DFT results

Mg3Rh2ZnIn3 [P-62m, No. 189] | r²SCAN | volume of the conventional unit cell (9 atoms) 164.8 Å³ | volume per atom 18.31 Å³
orthorhombic magnesium germanium nitride [Pna2_1, No. 33] | r²SCAN | unit cell volume 187.8 Å³ | number of formula units Z 4 | volume per atom 11.74 Å³
Cr2Ru2O11 [R32, No. 155] | r2SCAN+U+rVV10 | cell volume (hexagonal axes, 45 atoms) 577.4 Å³
WTi3C4 [I4/mmm, No. 139] | PET-OMat-S (machine-learned potential) | volume of the conventional unit cell 163.1 Å³ | number of formula units Z 2
Ir2Au2Be3 [I4/mmm, No. 139] | r²SCAN | unit-cell volume 172.5 Å³ | number of atoms in the cell 14
CdSiN2 [R3m, No. 160] | PBE+D3 | volume of the unit cell (hexagonal axes, Z = 3) 148.7 Å³ | volume per atom 12.39 Å³
AgSe [C2/m, No. 12] | HSE (remark: doubtful: it relaxed to a cell whose proportions differ from the given one's by over 8%) | cell volume V (Z = 4) 186.9 Å³ | volume per atom 23.37 Å³
RbLiZnTe2 [P3m1, No. 156] | optB86b-vdW | unit cell volume (5 atoms) 153.3 Å³
NbTiZnIn [P4mm, No. 99] | GGA-PBEsol | cell volume V (Z = 1) 67.58 Å³
W4S3Se4Te [P3m1] | GFN1-xTB (tight binding) | cell volume V 217.4 Å³ | number of formula units Z 1
IrSi3P3 [Cmc2_1, No. 36] | r²SCAN | unit cell volume 469.0 Å³ | number of atoms in the cell 28
CrAu5 [Cmmm, No. 65] | r²SCAN | cell volume V (Z = 2) 206.3 Å³
Ag2InGaGeO6 [C2, No. 5] | SCAN | conventional cell volume (Z = 2) 298.9 Å³
Cs2CeBr6 [P-3m1, No. 164] | PET-OMat-S (machine-learned potential) | unit cell volume (Z = 1) 369.4 Å³
B3AlAsSb3 [P3m1, No. 156] | GGA-PBEsol | unit cell volume (Z = 1) 152.1 Å³
MgRh2In [Fm-3m, No. 225] | PET-OMAD-S (machine-learned potential) | unit cell volume (16 atoms) 246.9 Å³ | volume per atom 15.43 Å³